Simulation summary

1. CaMg₄Pd₂ (P4₂/mnm, No. 136): r2SCAN meta-GGA interband ε2 (0.5 eV) 59, interband ε2 (0.75 eV) 53, interband ε2 (1 eV) 33, interband ε2 (1.25 eV) 24, interband ε2 (1.5 eV) 18, interband ε2 (2 eV) 8.8
2. Ag₂HgSnS₄ (I4̄2m, No. 121): r2SCAN + SOC (remark: The undoped crystal's own electrons and holes change the coefficient by 10 μV/K or more up to 10¹⁹ per cm³ at 600 K and up to 10²⁰ at 900 K, and the second set's often at heavier doping and lower temperature too. Those values, of which some even have their sign reversed, hang on the gap, and on giving electrons and holes the same relaxation time. r2SCAN usually makes a gap too narrow. HSE06 gives these bands a gap of 0.96 eV) undoped Seebeck coefficient (a, 300 K) -389 μV/K, undoped Seebeck coefficient (a, 600 K) -186 μV/K, undoped Seebeck coefficient (a, 900 K) -123 μV/K, undoped Seebeck coefficient (c, 300 K) -360 μV/K, undoped Seebeck coefficient (c, 600 K) -173 μV/K, undoped Seebeck coefficient (c, 900 K) -119 μV/K
3. orthorhombic CaHfO3 (Pnma): r2SCAN meta-GGA formation energy -3.68 eV per atom [observed: formation enthalpy -433 kcal/mol (298 K)]
4. LaZrF₇ (P2₁, No. 4): r2SCAN meta-GGA (remark: without LO-TO splitting) highest zone-center phonon frequency 620 cm⁻¹
5. BaSrHgP₂ (Cmc2₁, No. 36): PBEsol+D3(BJ) formation energy -1.08 eV per atom
6. delafossite PtCoO₂(0001)/ferroelectric orthorhombic HfO₂(210) stack: r2SCAN+rVV10 shortest distance across 1.98 Å, interface dipole 0.84 eV
7. CsK₂TaPo₄ (I4̄2m, No. 121): r2SCAN+rVV10 electrons per atom (filled shells, Cs 5p) 6.0, band centre from the valence band top (filled shells, Cs 5p) -8.70 eV, electrons per atom (filled shells, K 3p) 6.0, band centre from the valence band top (filled shells, K 3p) -14.27 eV, electrons per atom (filled shells, Ta 5d) 3.7, band centre from the valence band top (filled shells, Ta 5d) -1.88 eV
8. Zr₂TaSe₅Te (Cm, No. 8): rev-vdW-DF2 (remark: doubtful: it includes the strain energy of another functional's geometry) formation energy -1.11 eV per atom
9. CuAsF₆ (P3̄1c, No. 163): r2SCAN meta-GGA elastic constant (C11) 35.9 GPa, elastic constant (C12) 11.1 GPa, elastic constant (C13) 16.2 GPa, elastic constant (C33) 61.2 GPa, elastic constant (C44) 10.2 GPa, elastic constant (C15) -3.6 GPa
10. HfSi₄C₄Sn (Cm, No. 8), (001) biaxial strain, ε_∥ = +3%, ε_⊥ = 0: DFT (PBEsol) theoretical band gap 0.00 eV
11. Fe₆Zn₂B (Fm3̄m, No. 225): r2SCAN meta-GGA field gradient Vzz (Fe) -6.05 ×10²¹ V/m², field gradient's asymmetry (Fe) 0.00, field gradient Vzz (Zn) 0.00 ×10²¹ V/m², field gradient Vzz (B) 0.00 ×10²¹ V/m²
12. SrIn₂P₂ (P6₃/mmc, No. 194): r2SCAN+rVV10 and r2SCAN strongest Raman line 166 cm-1, strongest Raman line percent of area 61, strongest Raman line efficiency 2400 ×10⁻⁹ per cm per sr, total Raman efficiency 4000 ×10⁻⁹ per cm per sr, mean electronic permittivity 9.95